Computed values

When LaCu10In (space group Pmmm) is calculated with DFT-r2SCAN, the plasma energy is 4.69 eV, the root mean square (RMS) electron velocity on the Fermi surface is 5.58 ×10⁵ m/s, the electrical resistivity times electron MFP is 13.8 ×10⁻¹⁶ Ω m², the smallest principal plasma frequency is 4.28 eV, the ω_p,max is 5.41 eV and the ρ × λ (best axis) is 10.9 ×10⁻¹⁶ Ω m².
We ran r2SCAN+rVV10 on a film of Ta2N(0001) [P-31m] on 4H SiC(10-10), coincidence cell 2 and found that its shortest interatomic distance across the interface is 2.11 Å and its interfacial dipole shift is 0.367 eV.
We ran DFT-r2SCAN on V2Ta3B6 (space group Cmmm, no. 65) and found that its spectral reflectance R(λ) at 450 nm is 47 %, its spectral reflectance R(λ) at 550 nm is 50 %, its spectral reflectance R(λ) at 633 nm is 55 % and its spectral reflectance R(λ) at 650 nm is 55 %.
We ran DFT-r2SCAN on Ni2Co (space group I4/mmm, no. 139) and found that its plasma energy is 7.08 eV, its root mean square (RMS) electron velocity on the Fermi surface is 5.20 ×10⁵ m/s, its electrical resistivity times electron MFP is 6.24 ×10⁻¹⁶ Ω m², its smallest principal plasma frequency is 6.43 eV, its ω_p,max is 7.38 eV and its ρ × λ (best axis) is 5.35 ×10⁻¹⁶ Ω m².
We ran DFT-r2SCAN on Sn2Pd3Ge (space group P21/m, no. 11) and found that its unscreened plasma energy of the conduction electrons is 4.77 eV, its smallest principal value of unscreened ħω_p is 3.31 eV, its lowest plasmon frequency is 15.38 eV, its plasmonic quality factor −ε_1/ε_2 at 633 nm is 0.34, its solar absorptance α_s (opaque) is 34 % and its VLT (10 nm film) is 20 %.
When a neutral gold-on-silicon antisite (Au(Si)) in AuV6Si (space group Pm-3, no. 200) (32-atom host supercell) is calculated with DFT-PBEsol, the electronic density of states near the Fermi level (within about 0.4 eV) is 1.201 states/eV per atom, the net spin magnetization integrated over the cell is 0.000 Bohr magnetons and the largest on-site spin moment is 0.000 Bohr magnetons.
We ran DFT-r2SCAN on Ni2CeLaGe4 (space group Amm2, no. 38) and found that its electric field gradient V_zz at La is -3.38 ×10²¹ V/m², its asymmetry parameter η of the La EFG tensor is 0.80, its La NQCC (absolute value) is 16.9 MHz and its frequency of the uppermost La NQR line is 3.36 MHz.
We ran r2SCAN+DMFT at 600 K with a fixed double counting, paramagnetic on CoLaC (space group P42/mmc, no. 131) (double counting: fixed, bands: r2scan, kelvin: 600) and found that its paramagnetic DMFT band gap is 0.0 eV, its maximum persistent local magnetic moment along one axis in the paramagnetic state (DMFT) is 0.48 Bohr magnetons and its maximum root-mean-square z component of the instantaneous local moment in DMFT is 1.47 Bohr magnetons.
When TaTi2C (space group P63/mmc, no. 194) (at 10 GPa) is calculated with DFT-r2SCAN, the electronic density of states near the Fermi level (within about 0.2 eV) is 0.806 states/eV per atom.
We ran r2SCAN shifted to the HSE06 gap on KIrIO6 (space group P312) and found that its calculated absorption threshold measured from the band-gap energy is 0.01 eV, its energy at which direct absorption first reaches 10 per micrometre is 1.85 eV and its ideal solar conversion efficiency of a 0.5 micron thick PV cell without phonon-assisted absorption is 26.9 %.
When Pu2CdTl3S6 (space group C2/m, no. 12) is calculated with r2SCAN+rVV10, the d_NN(Pu–S) is 2.73 Å, the d_NN(Cd–S) is 2.74 Å and the d_NN(Tl–S) is 3.19 Å.
We ran DFT-HSE06 on Nb2TiZnO8 (space group C2/c, no. 15) and found that its calculated E_gap is 4.59 eV.